Zn₃MgSTe₃ [R3m]
functional: r²SCAN
unit cell volume (hexagonal axes): 652.9 Å³
number of formula units Z: 3
volume per atom: 27.20 Å³

fluorite-type Ga₂Pt
functional: GGA-PBE
unit cell volume: 219.9 Å³
number of formula units Z: 4

Sn₃Mg₂CaBa₃ [P4/nmm]
functional: r²SCAN
unit cell volume: 631.6 Å³
number of atoms in the cell: 18

GaScO₃ [R3̄]
functional: GGA-PBEsol
unit cell volume (hexagonal axes, Z = 6): 317.9 Å³
volume per atom: 10.60 Å³

AlGaAsSb [P3m1]
functional: rSCAN
unit cell volume: 104.6 Å³
number of atoms in the cell: 4

ZnMo₂ [P3̄m1]
functional: LDA
unit cell volume (Z = 1): 43.59 Å³

Mg3Ga5 [P4/mmm]
functional: r²SCAN
unit cell volume (Z = 1): 145.4 Å³

Ni₂O₃ [R3̄]
functional: HSE
unit cell volume (hexagonal axes, 30 atoms): 270.6 Å³

TiHfPb₂O₆ [Amm2]
functional: PBE+U
unit cell volume (20 atoms): 275.5 Å³
volume per atom: 13.78 Å³

InCuO₂ [P3m1]
functional: SevenNet-0 (machine-learned potential)
unit cell volume (4 atoms): 56.93 Å³

1T-NiLi₂O₂
functional: PBE0-1/3
unit cell volume: 40.96 Å³
number of formula units Z: 1

BaRh2Sn [R-3m]
functional: HSE
unit cell volume (hexagonal axes): 296.3 Å³
number of formula units Z: 3

BeMgSi [P4/nmm]
functional: r²SCAN
unit cell volume: 89.52 Å³
number of atoms in the cell: 6

Pt2CuAl [Pmmm]
functional: GAM
unit cell volume (4 atoms): 56.95 Å³
volume per atom: 14.24 Å³

YNi4Sn [Cmmm]
functional: r²SCAN
unit cell volume: 179.9 Å³
number of formula units Z: 2

Pd5Ge [C2/m]
functional: BEEF-vdW
unit cell volume: 188.4 Å³
number of atoms in the cell: 12

LaAu3Zn9 [C2/m]
functional: r²SCAN
unit cell volume (Z = 2): 438.9 Å³

Zn₃Cu₂Mg [P6/mmm]
functional: r²SCAN+SOC
unit cell volume: 88.40 Å³
number of atoms in the cell: 6

SnSiSe₄ [Cmmm]
functional: GGA-PBE
unit cell volume: 303.0 Å³
number of formula units Z: 2
volume per atom: 25.25 Å³

Ni₃Nb [Pmmn]
functional: MS2
unit cell volume (8 atoms): 95.44 Å³
volume per atom: 11.93 Å³

Y₅PS₄ [I4/m]
functional: r²SCAN+rVV10
unit cell volume (Z = 2): 425.4 Å³

Zn₁₂As₇Te₂ [C2/m]
functional: r²SCAN
unit cell volume: 926.5 Å³
number of formula units Z: 2
volume per atom: 22.06 Å³

NiAs-type MgSe [P63/mmc]
functional: GGA-PBEsol
unit cell volume (4 atoms): 81.25 Å³
volume per atom: 20.31 Å³

NiFe₂ [Fd3̄m]
functional: EAM (force field)
unit cell volume (24 atoms): 265.2 Å³